Computed values

We ran r2SCAN+U on Y2Mn6O9 (C2/m) and found that its conventional cell volume is 432.5 Å³ and its number of formula units Z is 2. We ran r2SCAN on Rb4IrO4 (I4/m) (remark: not the ground state) and found that its cell volume is 376.4 Å³, its number of formula units Z is 2 and its volume per atom is 20.91 Å³. We ran r2SCAN on AuRa (No. 194) and found that its volume of the conventional unit cell (4 atoms) is 160.2 Å³ and its volume per atom is 40.05 Å³. We ran PBEsol on Co2RhSc3 (No. 123) and found that its unit cell volume is 90.51 Å³, its number of atoms in the cell is 6 and its volume per atom is 15.09 Å³. When LaCu2Zn3 (P6/mmm) is calculated with r2SCAN+SOC, the unit cell volume (6 atoms) is 101.0 Å³. We ran PBE on Br6GdNa3 (No. 146) and found that its unit cell volume (hexagonal axes, 30 atoms) is 973.9 Å³. When BCl2LiSc2 (No. 164) is calculated with r2SCAN, the cell volume V is 104.0 Å³ and the number of formula units Z is 1. We ran PBE on Al2AsGa2N3 (No. 8) and found that its unit cell volume (16 atoms) is 223.6 Å³. When Mg2O12S3Tl2 langbeinite is calculated with HSE06, the conventional cell volume is 1027 Å³ and the number of formula units Z is 4. We ran HSE06 on BeCuF4 (P21/c) and found that its volume of the unit cell (12 atoms) is 115.6 Å³. When Al2CuGeO5 (No. 156) is calculated with r2SCAN+rVV10, the unit cell volume is 90.88 Å³, the number of atoms in the cell is 9 and the volume per atom is 10.10 Å³. When Ag2BaGaIn (No. 44) is calculated with r2SCAN, the unit cell volume (10 atoms) is 251.5 Å³. We ran rev-vdW-DF2 on CdS2SeSn2 (No. 156) and found that its volume of the unit cell (6 atoms) is 149.8 Å³. When Na3CoO2 (P42/mnm) is calculated with HSE06, the unit cell volume (Z = 4) is 405.3 Å³. When BaGeTe2 (No. 166) is calculated with PBEsol, the volume of the conventional unit cell (hexagonal axes, 12 atoms) is 402.2 Å³. When Au2Ba3I2O4Sr (No. 8) is calculated with r2SCAN, the volume of the conventional unit cell is 667.3 Å³ and the number of formula units Z is 2. When InGa3As2Sb2 (R3m) is calculated with PBE, the unit-cell volume (hexagonal axes) is 681.5 Å³, the number of atoms in the cell is 24 and the volume per atom is 28.40 Å³. We ran r2SCAN on antiperovskite Sr3PbO (Pm-3m) and found that its unit cell volume (5 atoms) is 138.4 Å³ and its volume per atom is 27.69 Å³. We ran PBE on Ag2CuF4 (P21/c) and found that its conventional cell volume (Z = 2) is 207.3 Å³. When HfMo3N6Ti2 (No. 156) is calculated with PET-OMAD-S (machine-learned potential), the volume of the conventional unit cell (12 atoms) is 119.8 Å³. We ran r2SCAN on CaPb2SeTe2 (No. 71) and found that its cell volume (Z = 2) is 389.3 Å³. When As2MgO8Zn2 (No. 14) is calculated with HSE06, the conventional cell volume is 348.1 Å³ and the number of atoms in the cell is 26. We ran BLYP on Ge2Y (No. 191) and found that its conventional cell volume is 70.57 Å³ and its number of formula units Z is 1. We ran r2SCAN on Ga3N2P (No. 119) and found that its unit-cell volume (Z = 2) is 167.4 Å³.